Simulation summary

r2SCAN predicts that InTi4Ge7 (I-4m2, tetragonal) has a ΔE_hull of 78 meV atom⁻¹, a cohesion energy of 4.39 eV atom⁻¹, a total density of states (TDOS) at E_F of 0.26 per eV per atom, an unenhanced Sommerfeld coefficient γ of 7.2 mJ/(mol K²) and a crystallographic density D_x of 6.80 g/cm³.
r2SCAN+U predicts that Mn8La7CaO24 (Pm-3m, cubic) has a ΔE_hull of 38 meV atom⁻¹, a total density of states (TDOS) at E_F of 0.07 per eV per atom, an unenhanced Sommerfeld coefficient γ of 6.8 mJ/(mol K²) and a crystallographic density D_x of 6.48 g/cm³.
PET-OMAD, anharmonic (SCPH), at 300 K, on a structure that the potential relaxed and DFT didn't gives Sn15AlCu48 (Fmm2, orthorhombic) (temperature: 300) a MLIP-based SCPH volume V at T = 300 K of 13.97 Å³/atom and a MLP-based SCPH phonon entropy S_ph at 300 K of 2406 J/(mol K).
r2SCAN gives Pd2NiY8 (C2/m, monoclinic) a ΔE_hull of 68 meV atom⁻¹, a cohesion energy of 4.52 eV atom⁻¹, a total density of states (TDOS) at E_F of 0.89 per eV per atom, an unenhanced Sommerfeld coefficient γ of 23.1 mJ/(mol K²) and a crystallographic density D_x of 5.68 g/cm³.